Calculated properties

With MACE-MPA-0 (machine-learned potential), we obtain for spinel CdAl2O4 (Fd-3m) a volume of the conventional unit cell of 604.4 Å³ and a number of formula units Z of 8.
With r2SCAN, we obtain for NbIr (Pmma) a volume of the conventional unit cell of 190.5 Å³ and a number of atoms in the cell of 12.
Calculations on VTaO4 (P21/c) with MACE-MPA-0 (machine-learned potential) yield a volume of the conventional unit cell of 138.4 Å³, a number of formula units Z of 2 and a volume per atom of 11.54 Å³.
Calculations on C10H10Br2N2 (P-1) with SevenNet-0+D3(BJ) (machine-learned potential) yield a volume of the conventional unit cell of 262.6 Å³, a number of formula units Z of 1 and a volume per atom of 10.94 Å³.
With r2SCAN+rVV10, we obtain for LiTe3 (Im-3m) a volume of the conventional unit cell (8 atoms) of 226.8 Å³.
Calculations on Cs2O8IBr (I-4m2) with SevenNet-0+D3(BJ) (machine-learned potential) yield a volume of the conventional unit cell of 520.3 Å³, a number of atoms in the cell of 24 and a volume per atom of 21.68 Å³.
Calculations on Ca4Al6WO16 (I-43m) with AM05 yield a volume of the conventional unit cell (Z = 2) of 828.9 Å³ and a volume per atom of 15.35 Å³.
Calculations on BaMoBiO6 (P312) with PBEsol+U yield a volume of the conventional unit cell (9 atoms) of 148.7 Å³.
Calculations on Ir4InSe8 (F-43m) with PET-MAD-S 1.6 (machine-learned potential) yield a volume of the conventional unit cell (Z = 4) of 1215 Å³.
Calculations on LuGaWO6 (P312) with r2SCAN yield a volume of the conventional unit cell (Z = 1) of 106.3 Å³.
With r2SCAN+rVV10, we obtain for LiGeSi3As4 (Cm) a volume of the conventional unit cell (36 atoms) of 875.9 Å³.
With r2SCAN, we obtain for GaAl4As3Sb2 (I-4m2) a volume of the conventional unit cell of 507.7 Å³, a number of atoms in the cell of 20 and a volume per atom of 25.39 Å³.